Within r2SCAN+rVV10, triclinic C11H14N2OS (space group P-1) is found to have an electron mass (at 19° from c) of 9.7 m_e, an electron mass (at 11° from a) of 14 m_e and an electron mass (at 11° from the normal to the ac plane) of 38 m_e.
Within r2SCAN+D3(BJ), triclinic C6Al2Cl10N2S4 (space group P-1) (remark: doubtful) is found to have a mean electron mass of 2.12 electron masses.
Within r2SCAN+rVV10, Si-terminated W5Si3(110) covered by NiAl(110) is found to have a work of separation of 2.92 J/m², a work of adhesion (at most twice the metal's surface energy) of 2.92 J/m², a contact angle of 62 degrees and a spacing of 1.66 Å.
Within r2SCAN+U, Ac2CoScO6 (space group C2/m) is found to have a field gradient Vzz (Co) of -0.172 ×10²¹ V/m², a field gradient's asymmetry (Co) of 0.65, a quadrupole coupling size (Co) of 1.74 MHz, a highest NQR line (Co) of 0.357 MHz, a field gradient Vzz (Sc) of 0.27 ×10²¹ V/m² and a field gradient's asymmetry (Sc) of 0.50.
RhPd3 (space group I4/mmm) was studied in DFT (r2SCAN), where its bulk modulus equals 197 GPa.
Within DFT-PBEsol, triclinic AlPS2Se2 (space group P1) (remark: without LO-TO splitting) is found to have a top optical phonon of 516 cm⁻¹.
Within DFT (r2SCAN), orthorhombic ScBiO4 (space group Cmmm) is found to have a highest mode slope of 6.6 cm-1/GPa, a highest mode Gruneisen parameter of 1.55, a least Gruneisen parameter of modes from 50 cm-1 of -7.0 and a bulk modulus of 162 GPa.
Within DFT (r2SCAN), rhombohedral Rh3PdNa3S8 (space group R-3m) is found to have a volume of 18.8 Å³ per atom.
trigonal Nb2PaKO8 (space group P-3m1) was studied in DFT (r2SCAN), where its theoretical band gap equals 3.77 eV.
Within DFT (r2SCAN), tetragonal AgRuSr2N (space group P4/mmm) is found to have an interband ε2 (3 eV) of 6.2 and an interband ε2 (5 eV) of 4.2.
orthorhombic AgLuBaS3 (space group Cmcm) was studied in hybrid DFT (HSE06), where its onset of strong absorption (10 per μm) equals 3.928 eV, its reflectance at 589 nm equals 21.05 %, its refractive index at 589 nm equals 2.696, its extinction coefficient at 589 nm equals 0.000, its refractive index at 193 nm equals 2.192 and its extinction coefficient at 193 nm equals 1.828.
orthorhombic Co2Ru2NbTi (space group Imm2) was studied in r2SCAN+rVV10 (remark: doubtful: it includes the strain energy of another functional's geometry), where its energy of formation equals -0.11 eV per atom.
orthorhombic VK2Cl3F (space group Immm) was studied in DFT-PBEsol (remark: not the ground state), where its lowest optical phonon at the zone centre (negative if imaginary) equals 59.76 cm⁻¹.
BeLi2SnS4 (space group I-4) was studied in DFT-PBEsol, where its static permittivity equals 8.0.
Within r2SCAN+rVV10, Ba2TiSi2O8(100) grown on SrCaSi(100) is found to have a work of separation of 0.87 J/m², a shortest distance across of 2.23 Å and an interface dipole of 0.16 eV.
A neutral B-site vacancy in orthorhombic RhSc2B6 (space group Pbam) (Wyckoff site 4h, x = 0.02, y = 0.29, z = 0.5, boron-rich growth) was studied in DFT (r2SCAN), where its defect formation energy equals 2.01 eV.